Computed values

ErNiSi3 in Cmmm by DFT-r2SCAN -> DOS at the Fermi level 0.24 per eV per atom
chalcopyrite CuBSe<sub>2</sub> by TASK -> calculated bandgap energy 2.1 eV
hexagonal ZnIn2S4 in P-3m1 by r²SCAN+rVV10 -> G 16.4 GPa, elastic modulus (E) 43.1 GPa, Poisson ratio (ν) 0.32, theoretical density 4.34 g/cm3, bulk modulus −V(∂P/∂V) 33.6 GPa, elastic anisotropy (universal index) 2.9; vs observed: ZnIn2S4 ((III)a layered polytype, R3m): density 4.42 g/cm³
AcSF in P4/nmm by DFT-r2SCAN -> Ac 6d orbital occupancy per atom 1.3, Ac 6d-band center vs. VBM (occupied states) -3.32 eV, Ac 5f orbital occupancy per atom 0.4, Ac 5f-band center vs. VBM (occupied states) -2.89 eV, S 3p orbital occupancy per atom 4.6, S 3p-band center vs. VBM (occupied states) -1.10 eV
intermetallic La<sub>2</sub>Ni<sub>4</sub>Ga<sub>5</sub> in Fmmm by DFT-r2SCAN -> absorption cross section per unit volume of a small sphere in water from 400 to 700 nm 16 μm²/μm³, absorption cross section per unit volume of a small sphere in water from 700 to 1350 nm 6.8 μm²/μm³
LaNb2N4 in Cmcm by DFT-r2SCAN -> L* 67, colour parameter a* 1, CIELAB b* (+ yellow, − blue) 1, chroma C* 2
SrPdAgGe<sub>2</sub> (strontium palladium silver germanide) in I-4m2 by DFT-r2SCAN -> incompressibility 81 GPa
Al-Hf-Si-Zr-O glass (cation ratio Al:Hf:Si:Zr = 61:18:14:7) by r²SCAN+rVV10 (remark: a learned potential made the glass) -> mass per unit volume 4.74 g/cm3